Calculated properties

With r²SCAN+rVV10, we obtain for HfCoPdSn [#216] a volume of the conventional unit cell (Z = 4) of 263.0 Å³.
Calculations on La3Ni3Ge2 [#63] with r²SCAN+rVV10 yield a unit cell volume of 698.4 Å³, a number of formula units Z of 4 and a volume per atom of 21.83 Å³.
Calculations on Cd2Hg2SeTe3 [#25] with Stillinger-Weber (force field) yield a cell volume V of 258.2 Å³, a number of atoms in the cell of 8 and a volume per atom of 32.27 Å³.
Calculations on ScNbO4 [#12] with r²SCAN+rVV10 yield a volume of the unit cell of 326.7 Å³, a number of formula units Z of 4 and a volume per atom of 13.61 Å³.
Calculations on InAlGa2TeSe3 [#8] with rVV10 yield a volume of the conventional unit cell (16 atoms) of 457.7 Å³ and a volume per atom of 28.60 Å³.
Calculations on LaFeTlO4 [#67] with PBE+U yield a unit-cell volume of 396.8 Å³ and a number of formula units Z of 4.
Calculations on Pb3GeTeSe3 [#8] with MACE-MPA-0 (machine-learned potential) yield a cell volume V of 496.8 Å³ and a number of atoms in the cell of 16.
Calculations on hcp Fe [P63/mmc] with HSE06 yield a unit cell volume (2 atoms) of 19.18 Å³.
With MACE-MPA-0+D3(BJ) (machine-learned potential), we obtain for NaPtPS4 [#140] a unit cell volume of 623.8 Å³ and a number of formula units Z of 4.
With PBEsol, we obtain for Lu2Pt [#62] a cell volume (Z = 4) of 269.6 Å³ and a volume per atom of 22.46 Å³.
Calculations on Y5Sn3N8 [R-3m] with PET-MAD-S 1.6 (machine-learned potential) yield a unit cell volume (hexagonal axes) of 688.1 Å³ and a number of atoms in the cell of 48.
Calculations on Ge2SiC3 [Cmc21] with r2SCAN yield a unit cell volume of 272.6 Å³ and a number of formula units Z of 4.
With HSE06, we obtain for Y2Co5P2 [P4/mmm] (remark: doubtful: it relaxed to a cell whose proportions differ from the given one's by over 8%) a unit cell volume of 138.0 Å³ and a number of formula units Z of 1.
With MACE-MPA-0+D3(BJ) (machine-learned potential), we obtain for rutile TiO2 [P42/mnm] a conventional cell volume (6 atoms) of 62.86 Å³ and a volume per atom of 10.48 Å³.
With PET-OMAD-S (machine-learned potential), we obtain for InAl3As3Sb [#160] a volume of the conventional unit cell (hexagonal axes) of 617.0 Å³ and a number of formula units Z of 3.
With r²SCAN+D3(BJ)-ATM, we obtain for HfTaS3Se [P3m1] a unit cell volume (Z = 1) of 130.2 Å³.
With r2SCAN, we obtain for Pd5Pt3As16 [#148] a unit-cell volume (hexagonal axes) of 1310 Å³, a number of formula units Z of 3 and a volume per atom of 18.19 Å³.
Calculations on Ni2ZnGe [#225] with r2SCAN yield a volume of the unit cell of 188.8 Å³ and a number of formula units Z of 4.
With SevenNet-l3i5 (machine-learned potential), we obtain for rhombohedral BiAlO3 [R3c] a unit cell volume (hexagonal axes) of 340.4 Å³ and a number of formula units Z of 6.
With PET-MAD-S 1.6 (machine-learned potential), we obtain for MgZnSi2N4 [Pc] a volume of the unit cell of 167.2 Å³ and a number of formula units Z of 2.
With LDA, we obtain for Ge3Si [Cm] a unit cell volume of 508.8 Å³, a number of atoms in the cell of 24 and a volume per atom of 21.20 Å³.
Calculations on LaNi2As2 [Imm2] with r2SCAN yield a unit cell volume of 1440 Å³ and a number of atoms in the cell of 80.
With PBEsol, we obtain for In4GaP4Sb [R3m] a unit cell volume (hexagonal axes) of 780.3 Å³ and a number of formula units Z of 3.
Calculations on Sc3Bi2S [Immm] with PBEsol yield a unit cell volume of 276.5 Å³ and a number of formula units Z of 2.